C22H26F4I2N4O2 (space group P-1)
functional: r2SCAN+rVV10
elastic constant (C45): -5.7 GPa
elastic constant (C46): 2.2 GPa
elastic constant (C56): -2.1 GPa

Mn4Rh3Pt (space group No. 123)
functional: r2SCAN
remark: the magnetic order is undecided
largest atomic moment: 3.82 μB
magnetisation: 1.80 T
size of the spin polarisation at Fermi level: 69 %
lead of parallel spins over the best other order: 0.0 meV per magnetic atom

Sc6InSn (space group No. 123)
functional: r2SCAN
shear modulus: 41.6 GPa
Young's modulus: 103 GPa
Poisson ratio: 0.24
density: 4.53 g/cm³
hydrostatic bulk modulus: 67.5 GPa
universal anisotropy index: 0.60

Sc4CCl6 (space group No. 55)
functional: r2SCAN
energy of formation: -2.10 eV/atom

Y3BiO6 (space group No. 148), conduction-band electrons
functional: r2SCAN + spin-orbit coupling
remark: The electrons are so heavy that they may hop rather than move in bands, which the calculation assumes
Seebeck coefficient at 600 K (doping 1e+18 per cm³): -749 μV/K
Seebeck coefficient at 600 K (doping 1e+19 per cm³): -551 μV/K
Seebeck coefficient at 600 K (doping 1e+20 per cm³): -352 μV/K
Seebeck coefficient at 600 K (doping 1e+21 per cm³): -143 μV/K

CaMnSi (space group No. 129)
functional: r2SCAN+rVV10
quadrupole coupling size (Mn): 13.1 MHz
highest NQR line (Mn): 3.92 MHz
field gradient Vzz (Si): 0.58 ×10²¹ V/m²
field gradient's asymmetry (Si): 0.00

RbTbSe2 (space group R-3m), at 300 K
functional: r2SCAN+rVV10
lattice thermal conductivity: 3.4 W/(m K)
isotopically pure lattice thermal conductivity: 3.4 W/(m K)
lattice thermal conductivity in 100 nm grains: 2.6 W/(m K)
lattice thermal diffusivity: 2.6 mm²/s
isochoric heat capacity: 1.33 MJ/(m³ K)
heat capacity weighted anharmonic linewidth percent of frequency: 1.2

WO(PO4) (space group No. 15)
functional: r2SCAN+U
mean Bader basin volume (W): 9.7 Å³
mean Bader basin volume (P): 2.7 Å³
mean Bader basin volume (O): 14.8 Å³

Mn2Ni3Si3 (space group Cmcm)
functional: r2SCAN
net moment: 0.00 μB/atom

La2Au2Ge3 (space group Cmcm)
functional: r2SCAN
nearest neighbours (Ge–Ge): 2.47 Å
nearest neighbours (Au–Ge): 2.61 Å
nearest neighbours (La–Au): 3.20 Å
nearest neighbours (La–Ge): 3.24 Å

ZrAu3 (space group No. 59)
functional: r2SCAN
field gradient Vzz (Zr): 1.19 ×10²¹ V/m²
field gradient's asymmetry (Zr): 0.15
quadrupole coupling size (Zr): 5.04 MHz
highest NQR line (Zr): 1.51 MHz

K3CaCe2O6 (space group No. 12)
functional: r2SCAN+U
nearest neighbours (Ce–O): 2.34 Å
nearest neighbours (Ca–O): 2.42 Å
nearest neighbours (K–O): 2.77 Å